First-principles data

Formula  Symmetry  Method  Result
BaTl2  P63/mmc  PET-OMat-S (machine-learned potential)  volume of the unit cell 215.9 Å³; number of formula units Z 2; volume per atom 35.98 Å³
Pt2IrO6  C2/m  r²SCAN  conventional cell volume 200.2 Å³; number of formula units Z 2; volume per atom 11.12 Å³
Ca2CrRe2O12  C2/c  r²SCAN  unit-cell volume 947.9 Å³; number of atoms in the cell 68; volume per atom 13.94 Å³
K4PdPtTe4  Pmmm  r²SCAN  unit-cell volume (10 atoms) 327.2 Å³; volume per atom 32.72 Å³
Rb2CuTaS4  C2  r²SCAN+rVV10  cell volume 437.8 Å³; number of formula units Z 2
Hg2CdZnSeS3  Pmm2  r²SCAN+rVV10  cell volume V 196.2 Å³; number of formula units Z 1
CaAg2O4  I41/a  r²SCAN  cell volume V 354.5 Å³; number of atoms in the cell 28
ZrIr2Ga  P4/mmm  HSE  volume of the unit cell (Z = 1) 62.64 Å³
InGa2Al3Sb6  P3m1  GGA-PBEsol  cell volume V 357.9 Å³; number of atoms in the cell 12
rock-salt ZnS  Fm-3m  GGA-PBE  unit-cell volume (Z = 4) 133.1 Å³
Sc2AlF9  P-3m1  GGA-PBEsol  unit cell volume 175.6 Å³; number of formula units Z 1
ordered PdTe0.5S1.5  P21  GGA-PBE  volume of the conventional unit cell (12 atoms) 228.7 Å³; volume per atom 19.06 Å³
Rb2PtC2  P-3m1  CHGNet 0.3.0 (machine-learned potential)  unit cell volume (5 atoms) 132.5 Å³
B2NAs  P-4m2  revTPSS  unit-cell volume 38.20 Å³; number of formula units Z 1
WS2O  Cmme  r²SCAN  volume of the conventional unit cell 382.9 Å³; number of atoms in the cell 16
LiMgOF  Pnma  r²SCAN  cell volume 149.8 Å³; number of formula units Z 4; volume per atom 9.360 Å³
inverse Heusler Co2NiGa  -  r²SCAN  cell volume (Z = 4) 185.8 Å³
CaPdAu5  I-4m2  r²SCAN  volume of the unit cell 266.4 Å³; number of atoms in the cell 14
TiNbMo  Fmm2  r²SCAN  unit cell volume 200.8 Å³; number of formula units Z 4
Heusler TaRu2Al  Fm-3m  WC  unit cell volume (16 atoms) 231.5 Å³
CoAgCu6  P4/mmm  SevenNet-0 (machine-learned potential)  unit-cell volume 100.4 Å³; number of atoms in the cell 8
V2MoRu3  P4/mmm  r²SCAN  volume of the unit cell (6 atoms) 82.98 Å³; volume per atom 13.83 Å³
ZnTiWO6  Cm  LDA  cell volume V 203.8 Å³; number of atoms in the cell 18
Mo2Zn  P-3m1  SevenNet-l3i5 (machine-learned potential)  cell volume V 46.23 Å³; number of formula units Z 1
Ga2AsP  Cmmm  r²SCAN+D3(BJ)  unit cell volume 361.3 Å³; number of atoms in the cell 16
Y3Co2Si3  C2/m  GGA-PBEsol  conventional cell volume (16 atoms) 292.3 Å³; volume per atom 18.27 Å³
NaNbTe2  R3m  r²SCAN+rVV10  unit cell volume (hexagonal axes, Z = 3) 300.8 Å³
Mg2TeSe  P4/mmm  r²SCAN+rVV10  volume of the conventional unit cell 93.02 Å³; number of formula units Z 1
Ga3AlAs4  Fmm2  GGA-PBEsol  volume of the conventional unit cell 736.4 Å³; number of formula units Z 4
MgBe2ZnSe2S2  P2  r²SCAN  cell volume V (8 atoms) 152.6 Å³
Mn2Fe4Al3In3  I4/mmm  MACE-MPA-0 (machine-learned potential)  unit cell volume 353.2 Å³; number of formula units Z 2
InY2Ag  P4/mmm  LDA  unit-cell volume (Z = 1) 93.29 Å³